Simulation summary

| formula | symmetry | theory | remark | result |
|---|---|---|---|---|
| Mg8PtGe2 | C2/m | r2SCAN meta-GGA | - | platinum 5d density of states at the Fermi energy per eV per platinum atom 0.12; germanium 4s density of states at the Fermi energy per eV per germanium atom 0.021; germanium 4p density of states at the Fermi energy per eV per germanium atom 0.18 |
| Y-Ni-Sn compound Y2Ni2Sn | No. 65 | r2SCAN meta-GGA | metallic, and in good metals electrons carry most of the heat | bulk/shear modulus ratio 2.60; compressional wave velocity 4.47 km/s; shear sound velocity 2.26 km/s; average sound speed v_avg 2.53 km/s; TD 277 K; minimum lattice thermal conductivity κ_min 0.67 W m-1 K-1 |
| Dy-Sc-Ru-Ir compound DySc2Ru2Ir | No. 123 | r2SCAN meta-GGA | - | r2SCAN resistivity of a square wire of width 8 nm at 300 K 11.7 uOhm cm |
| Y2OBr2 | No. 12 | rVV10 | - | bulk modulus K 34 GPa |
| yttrium copper platinum oxide (YCu3Pt4O12) | No. 204 | HSE06 hybrid DFT | - | computed bandgap 0.00 eV |
| Rb2Cr2Te2S | No. 10 | r2SCAN+rVV10 | - | bulk modulus K 31 GPa |
| potassium calcium cerium sulfide (K4CaCe3S8) | No. 166 | r2SCAN+rVV10 | - | current spin polarization 100 % |
| potassium thallium iodide (K2TlI3) | No. 71 | r2SCAN+rVV10 | - | convex hull distance ΔE_hull 8 meV per atom; E_coh 2.79 eV per atom; ρ_calc 4.30 g/cc; formation energy with SOC -1.324 eV per atom |